Compound  Symmetry  Method  Remark  Net magnetic moment per formula unit [μB]
MnNaO₂  P2₁/m  r²SCAN+U+rVV10  -  0.00
CP₂V₄  P6̄2m  DFT-r2SCAN  -  0.00
Ag₃KS₄Sn  I222  DFT-r2SCAN  -  0.00
Dy2PdGa3  Cm  DFT-r2SCAN  4f moments left out  0.00
Hf2SnVO8  Cmm2  revPBE0  another spin order may be lower  1.00
CoFe  Pm-3m  DFT-PBE  -  4.56
MnPSiO  Pmc21  vdW-DF2  other calculations of this phase find no net moment  3.41
As₂MnNiO₆  C2/c  DFT-r2SCAN  another spin order may be lower  5.0
Ba2AlH7  C2/c  r²SCAN+rVV10  -  0.00
Li₃Ni₂O₆Sb  C2/m  r²SCAN+SOC  other calculations of this phase find no net moment  4.00
O₆Ru₂S  P4₂/mbc  r²SCAN+rVV10  -  0.00
CoNaO₂  Pmmn  DFT-PBE  another spin order may be lower  2.0
Al₂Co₄NbTi  P4/mmm  revTPSS  another spin order may be lower  3.00
nickelskutterudite (As₃Ni)  Im3̄  r²SCAN+rVV10  -  0.00
GeLaSc  P4/nmm  DFT-r2SCAN  -  1.73
beta-GaS  P6₃/mmc  DFT-r2SCAN  -  0.00
Co₃Fe₃Pd₂  Fmmm  DFT-PBEsol  another spin order may be lower  13.77
NiPt  I41/amd  DFT-PBE  -  1.07
FeNi  Pm3̄m  DFT-PBEsol  -  3.46
Al₇Co₅Sc₆  P6₃/mcm  DFT-r2SCAN  -  0.73
HfRu2Si2  I4/mmm  DFT-r2SCAN  -  0.00
MnO₆Pd₂  Pm  r²SCAN+U  -  0.00
Ga7Ge2  C2/m  DFT-r2SCAN  -  0.00
In4GaP5  Cmc21  DFT-HSE06  -  0.00